Simulation summary

compound & space group & theory & theoretical lowest direct bandgap [eV] & theoretical band gap with SOC [eV] \\
\hline
Cs3AuTe & P21/m & r²SCAN+rVV10 & 1.09 & 0.96 \\